According to r²SCAN+rVV10, potassium silver zirconium telluride (KAgZrTe₃) in P2₁/m, #11 has a cell volume of 367.0 Å³ and a number of formula units Z of 2.